First-principles data

* Ag2In2S3Se in C2: PET-MAD-S 1.6 (machine-learned potential) volume of the conventional unit cell 405.5 Å³, number of formula units Z 2, volume per atom 25.35 Å³